At the linear response in r2SCAN level, NbBeGa2 in I4/mmm shows a total EPC strength of 0.35.
At the linear response in PBEsol level, BeB2 in P6/mmm shows a total EPC strength of 1.00.
According to linear response in PBEsol, SrAuGeH in P3m1 has a total EPC strength of 0.38.
According to linear response in PBEsol, CaYPd2 in Fm-3m has a total EPC strength of 0.23.